DFT results

- NaAlAsH (P63mc): DFT-PBEsol unit-cell volume 147.6 Å³, number of formula units Z 2, volume per atom 18.44 Å³
- Gd3SbO7 (Cmcm, orthorhombic): DFT-r2SCAN unit-cell volume (44 atoms) 603.2 Å³
- cubic barium lead oxide: DFT-PBEsol unit-cell volume 79.10 Å³, number of atoms in the cell 5, volume per atom 15.82 Å³
- CrTe2 (C2/m): rev-vdW-DF2 unit-cell volume (6 atoms) 151.2 Å³
- HgMgO2 (R3m, rhombohedral): SevenNet-l3i5 (machine-learned potential) unit-cell volume (hexagonal axes) 183.8 Å³, number of atoms in the cell 12, volume per atom 15.32 Å³
- NbZrV2Si4 (Pmm2, orthorhombic): MACE-MPA-0 (machine-learned potential) unit-cell volume (Z = 1) 121.3 Å³
- Ga2Te5 (P4/nnc): r2SCAN+rVV10 unit-cell volume 891.0 Å³, number of atoms in the cell 28
- SiSn (Pmma, orthorhombic): DFT (LDA) unit-cell volume (4 atoms) 104.7 Å³
- Ce2HSe2F (P-6m2, hexagonal): DFT-r2SCAN unit-cell volume (6 atoms) 119.5 Å³, volume per atom 19.92 Å³
- VSi3 (Pm-3n): r2SCAN+rVV10 unit-cell volume (8 atoms) 105.1 Å³, volume per atom 13.14 Å³
- Ruddlesden-Popper dibarium stannate: rigid-ion Morse (force field) unit-cell volume (14 atoms) 229.1 Å³
- Rb3TaTe4 (I-43m, cubic): r2SCAN+rVV10 unit-cell volume 665.8 Å³, number of atoms in the cell 16
- PbZnSnS3 (P3m1, trigonal): DFT-PBEsol unit-cell volume (Z = 1) 130.2 Å³
- KBaVO4 (Pnma, orthorhombic): DFT-r2SCAN unit-cell volume (Z = 4) 475.2 Å³
- GaInAsSb (R3m, rhombohedral): DFT-PBEsol unit-cell volume (hexagonal axes) 340.6 Å³, number of atoms in the cell 12
- Li3Pb (Fm-3m, cubic): DFT-r2SCAN unit-cell volume 299.5 Å³, number of formula units Z 4
- ZrTi2Ru (Immm, orthorhombic): DFT-r2SCAN unit-cell volume (Z = 2) 137.9 Å³
- GaAlSb2 (P3m1, trigonal): PET-OMAD-S (machine-learned potential) unit-cell volume (4 atoms) 115.3 Å³
- Cr2Pt2AgAu3 (Fmmm, orthorhombic): r2SCAN+rVV10 unit-cell volume (Z = 4) 509.2 Å³, volume per atom 15.91 Å³
- zinc tin nitride (ZnSnN2) (R3m, rhombohedral): optB88-vdW unit-cell volume (hexagonal axes, Z = 3) 170.9 Å³, volume per atom 14.24 Å³
- NbI2Br2 (Immm, orthorhombic): r2SCAN+rVV10 unit-cell volume 654.2 Å³, number of formula units Z 4
- TiRhCu2 (P4/mmm): SCAN unit-cell volume 51.49 Å³, number of atoms in the cell 4
- TiPd4Al (C2/m, monoclinic): DFT-r2SCAN unit-cell volume (Z = 2) 177.8 Å³, volume per atom 14.82 Å³
- strontium boride (SrB6) (Pm-3m, cubic): SCAN unit-cell volume 72.80 Å³, number of formula units Z 1, volume per atom 10.40 Å³